Computed values

Crystal & Space group & Method & Absorption of a small sphere in water (400 to 700 nm) [μm²/μm³] & Absorption of a small sphere in water (700 to 1350 nm) [μm²/μm³] \\
\hline
tetragonal Hf₃FeRu₄ & #123 & DFT-r2SCAN & 9.7 & 4.1 \\
monoclinic Ca₂MgRh₂Sn₃ & #8 & DFT-r2SCAN & 20 & 7.6 \\
orthorhombic LaNi₅B₂ & #71 & DFT-r2SCAN & 15 & 3.7 \\
monoclinic La₅Pt₅Au₂ & #12 & DFT-r2SCAN & 15 & 8.5 \\
Co3Ir & Imm2 & DFT-r2SCAN & 8.9 & 2.8 \\
tetragonal Ru₂NbGa & #123 & DFT-r2SCAN & 7.0 & 2.6 \\
orthorhombic LaRhSi₂ & #63 & DFT-r2SCAN & 19 & 7.9 \\
orthorhombic ScZr₂Ru & #44 & DFT-r2SCAN & 13 & 4.7 \\
rhombohedral Sn₇Te₁₀ & #166 & r²SCAN+rVV10 & 10 & 7.2 \\
trigonal ScRu₃Sn₂ & #164 & DFT-r2SCAN & 11 & 5.5 \\
hexagonal LaMgNi₂ & #194 & DFT-r2SCAN & 19 & 6.0 \\
rhombohedral Sr₂Ca₂Au₃ & #166 & DFT-r2SCAN & 46 & 5.5 \\
tetragonal ScIn₂Sn & #123 & DFT-r2SCAN & 13 & 3.4 \\
tetragonal SmFe₂Ge₂ & #139 & DFT-r2SCAN & 18 & 5.9 \\
ReTcO6 & Fm-3m & DFT-r2SCAN & 13 & 33 \\
tetragonal Ag₃SnTe₄ & #121 & r²SCAN+rVV10 & 11 & 11 \\
monoclinic CuAg₂Au₆ & #12 & DFT-r2SCAN & 34 & 0.97 \\
monoclinic Ca₂GaGe & #11 & DFT-r2SCAN & 14 & 5.3 \\
tetragonal Y₂Ta₂GeSi & #99 & DFT-r2SCAN & 12 & 5.6 \\
orthorhombic Th₂CoC & #63 & DFT-r2SCAN & 15 & 4.3 \\
tetragonal Au₂ZrGa & #139 & DFT-r2SCAN & 15 & 4.4 \\
BaZn2GaSi & I4mm & DFT-r2SCAN & 12 & 7.4 \\
orthorhombic HgSe & #59 & r²SCAN+rVV10 & 11 & 2.0 \\
C & P6/mmm & r²SCAN+rVV10 & 9.6 & 5.0 \\
orthorhombic ZrTaAl & #74 & DFT-r2SCAN & 15 & 5.1 \\
hexagonal MoRuP₂ & #194 & DFT-r2SCAN & 12 & 5.1 \\
tetragonal YHfIn₆ & #123 & DFT-r2SCAN & 13 & 4.3 \\
tetragonal Sc₂ZnIn & #123 & DFT-r2SCAN & 15 & 3.7 \\
monoclinic SbP₅ & #11 & DFT-r2SCAN & 8.3 & 1.6 \\
Sr5Ag4Zn & P4/mmm & DFT-r2SCAN & 34 & 13 \\
CaCu2BS4 & I-42m & DFT-r2SCAN & 4.0 & 15 \\
MnPd4Ag3 & I4/mmm & DFT-r2SCAN & 18 & 6.2 \\